Calculated properties

DFT (LDA) gives NaCl-type BaO a conventional cell volume (Z = 4) of 160.5 Å³. DFT-r2SCAN predicts that Ta2TiSiC4 (P3m1) has a conventional cell volume of 103.5 Å³ and a number of atoms in the cell of 8. DFT-r2SCAN predicts that Au2AgSb (Pmc21) has a conventional cell volume (Z = 2) of 160.1 Å³. DFT-r2SCAN predicts that SrRhF6 (R-3m) has a conventional cell volume (hexagonal axes, 24 atoms) of 313.8 Å³ and a volume per atom of 13.07 Å³. DFT (LDA) gives Y4Se3S (Pm-3m) a conventional cell volume of 173.8 Å³, a number of formula units Z of 1 and a volume per atom of 21.72 Å³. r2SCAN+U gives Zn4Fe19O32 (Cm) a conventional cell volume of 1202 Å³ and a number of atoms in the cell of 110. DFT-r2SCAN gives rock-salt NaCl (Fm-3m) a conventional cell volume (Z = 4) of 176.2 Å³. r2SCAN+rVV10 gives Cs3NaTh2Te6 (C2/m) a conventional cell volume of 1002 Å³, a number of formula units Z of 2 and a volume per atom of 41.77 Å³. DFT-r2SCAN gives NbMnAuSnSi (C2/m) a conventional cell volume (Z = 8) of 722.0 Å³. MACE-MPA-0 (machine-learned potential) gives T-La2CuO4 (I4/mmm) a conventional cell volume of 191.3 Å³ and a number of formula units Z of 2. DFT-PBEsol predicts that TaNb5C6 (Amm2) has a conventional cell volume (24 atoms) of 272.1 Å³. r2SCAN+D3(BJ)-ATM predicts that Sc6Pd3LiAg2 (Immm) has a conventional cell volume of 443.7 Å³ and a number of formula units Z of 2.